First-principles data

Crystal	Symmetry	Case	Theory	Remark	Result
monoclinic Ca4AlGa3O10	C2, no. 5	-	DFT (r2SCAN)	-	volume 12 Å3/atom
hexagonal Ti3NiIr2Al3	P-62m, no. 189	-	DFT (r2SCAN)	-	ρλ along the worst axis 147 ×10⁻¹⁶ Ω m²
tetragonal TaRuCoGa	P-42m, no. 111	-	DFT (PBEsol)	-	density 12.51 g/cm^3; avg. NN distance rNN 2.590 angstrom; a-axis length 6.035 angstrom; c-axis length 5.986 angstrom
Mn3TiSb2(PO4)6	P1	-	r2SCAN+U	-	ΔE_hull 68 meV per atom; density 3.65 g/cm^3; heat of formation with spin-orbit effects included -2.335 eV per atom
WMoS4	P-3m1	Nb on Mo's site, in the growth that favours it most	r2SCAN+rVV10 with HSE06 band edges	-	defect formation energy at the valence band maximum (q = 0) 0.27 eV; defect formation energy at the valence band maximum (q = -1) 0.36 eV
tetragonal La2RhPt4Sn3	P-4m2, no. 115	-	DFT (r2SCAN)	-	interband ε2 at 3 eV 11; interband ε2 at 5 eV 8.4
CrV2S6	P2/c	at 300 K	r2SCAN+rVV10	-	median vg of heat-carrying phonons along the κ_max direction 2.5 km s⁻¹; median phonon lifetime (heat-carrying modes, κ_max direction) 12 ps
orthorhombic CdZn4S2Se3	Imm2, no. 44	(100) in-plane biaxial strain of -3%	DFT (r2SCAN)	-	reciprocal of the direction-averaged inverse hole effective mass 0.332 m_e; strain energy 15.68 meV per atom; ⟨σ∥⟩ (tension positive) -3.740 GPa
Mg5Au4Bi	P4/mmm	-	DFT (PBEsol)	-	net spin moment 0.0 μB per atom
orthorhombic HgGeS	Pmmn, no. 59	-	r2SCAN+rVV10	-	average atomic basin volume of mercury from Bader analysis 29.5 Å^3; average atomic basin volume of germanium from Bader analysis 17.2 Å^3; average atomic basin volume of sulfur from Bader analysis 24.6 Å^3
tetragonal Rh14CuAl	P4/mmm, no. 123	neutral Cu antisite on the Rh site (Cu_Rh) (site 2 of 5), supercell size: 32 atoms, reference: pure elements	DFT (r2SCAN)	-	ΔEf 0.5 eV
cubic GaP	-	defect pair of a Si-on-Ga substitution and a Te-on-P substitution (Si_Ga–Te_P)	hybrid DFT (HSE06)	-	metastable (2+/+) CTL above the VBM 1.61 eV; metastable (2+/+) CTL below the CBM 0.63 eV; metastable (+/0) CTL above the VBM 1.35 eV; metastable (+/0) CTL below the CBM 0.89 eV
tetragonal NdMnPO	P4/nmm, no. 129	-	DFT (r2SCAN)	-	density of states effective mass for electrons 9.7 m_e; effective density of states in the conduction band at 300 K 7.5e+20 cm⁻³; CB1–CB2 separation within the CBM spin channel 0.00 eV; hole effective mass 1.1 m_e; hole DOS mass mdh 3.0 m_e; effective density of states for holes at T = 300 K 1.3e+20 cm⁻³
Cd3ZnS4	P-43m	Mn on Zn's site	r2SCAN with HSE06 band edges	-	zero-phonon line for electron capture in charge state +1 2.13 eV; structural relaxation energy after a defect of charge +1 captures an electron 0.36 eV; avg. phonon energy (e⁻ capture at q = +1) 33 meV; luminescence peak if a centre of charge +1 captures an electron radiatively 1.76 eV
BiIn2S4	P4/nnc	-	r2SCAN+rVV10	-	average on-site harmonic force constant for bismuth 93 N/m; average on-site harmonic force constant for indium 162 N/m; average on-site harmonic force constant for sulfur 116 N/m
tetragonal BaMnPF	P4/nmm, no. 129	-	DFT (r2SCAN)	-	second-order elastic constant C11 115 GPa; second-order elastic constant C12 18.5 GPa; second-order elastic constant C13 40.1 GPa; second-order elastic constant C33 88.1 GPa; second-order elastic constant C44 36.6 GPa; second-order elastic constant C66 33.1 GPa
CuGeAsS	R3m	Cu on Ge's site	r2SCAN with HSE06 band edges	further charges may be stable	unpaired-electron count n_unp at a net charge of -1 0.00; unpaired-electron count n_unp at a net charge of -2 1
tetragonal SmZnAsO	P4/nmm, no. 129	-	r2SCAN shifted to the HSE06 gap	-	long-wavelength refractive index 2.95; high-frequency dielectric constant 8.73; index of refraction at 589 nm 3.26; static electronic birefringence 0.181; refractive-index anisotropy at 589 nm 0.292; optical absorption edge at 1 μm⁻¹ (direct transitions only) 2.78 eV
tetragonal La2MgZn4Ga3 (100) surface	P-4m2, no. 115	terminated by LaZn2Ga2 over LaMgZn2Ga and, on the other side, terminated by LaMgZn2Ga over LaZn2Ga2	DFT (r2SCAN)	-	mean surface energy γ 1.25 J/m^2; average of the principal surface stresses (mean of both faces, tension positive) 1.2 N/m
Al3CrS6	R3	at 300 K	DFT (r2SCAN)	-	a-axis κph within one 100 nm crystallite 5.4 W/m-K; b-axis lattice thermal conductivity of a single 100 nm grain 5.4 W/m-K; lattice thermal conductivity κL of an individual 100 nm crystallite along the c axis 3.3 W/m-K
Al(111)/single-layer Sb2Te3 contact	-	-	r2SCAN+rVV10	-	work of adhesion W_adh for rigid separation 0.595 J/m^2; interface distance d 2.78 angstrom; contact work function 4.07 eV; vacuum level change (sheet-covered minus bare surface) 0.213 eV
monoclinic HCuOF	P21/c, no. 14	-	TM	-	max. atomic spin moment ms 0.670 μB
monoclinic Na3CuAs3	C2/m, no. 12	-	DFT (r2SCAN)	-	unscreened free-carrier plasma energy ħω_p 2.65 eV; lowest principal unscreened plasma frequency 1.96 eV; lowest bulk plasmon energy 14.58 eV; solar-weighted absorptance of an optically thick sample 66 %; visible transmittance T_vis at a film thickness of 10 nm 48 %; spectral extent of optical hyperbolicity 0.18 eV
orthorhombic Cs2TlCl5	Pnma, no. 62	-	r2SCAN+rVV10	-	ΔE_hull 0.0 meV per atom; cohesive energy (E_coh) 3.05 eV per atom; density 4.20 g/cm^3; heat of formation with spin-orbit effects included -1.729 eV per atom
orthorhombic ordered Ba0.1875Ca0.8125	Amm2, no. 38	-	DFT (r2SCAN)	-	volume magnetization μ0M 0.009 T; spin polarisation at the Fermi level -2 %
VPd2 in contact with ZnO(000-1)	-	-	DFT (r2SCAN)	-	interfacial energy -0.37 J/m^2
rhombohedral BaBi2US6	R-3, no. 148	-	r2SCAN+rVV10	-	effective density of states for holes at T = 300 K 3.1e+20 cm⁻³; valence-band separation Ev1 − Ev2 within the VBM spin channel 0.06 eV; energy separation between the spin-up and spin-down valence-band maxima 0.88 eV
cubic CsVN2 (110) surface	Fd-3m, no. 227	-	DFT (r2SCAN)	-	surface formation energy 1.2 J/m^2
orthorhombic CoCl2·H2O (010) surface	Pna21, no. 33	terminated by Cl over Cl and Co, from the bulk band edges	r2SCAN+U+rVV10	-	surface electron affinity χ 4.8 eV
monoclinic Y6ZnSe2S3	C2/m, no. 12	-	DFT (r2SCAN)	-	real part ε1 of the complex permittivity for 633 nm light -1.9; ε2 at 633 nm 9.5
hexagonal ZnHf3N2	P63/mmc, no. 194	-	DFT (r2SCAN)	-	modulus of rigidity 98 GPa; Young's modulus of elasticity 250 GPa
hexagonal Ti6Fe7Zn5	P63/mmc, no. 194	-	DFT (r2SCAN)	-	ΔEf -0.2 eV per atom